Simulation summary

| crystal | functional | remark | hole barrier from the lower sheet into the upper [eV] |
|---|---|---|---|
| 1L-GeH/1L-MoxW1−xTe2 (x = 0.75) | r2SCAN+rVV10 with HSE06 band edges | this method failed a lab check: barrier for holes | 0.123 |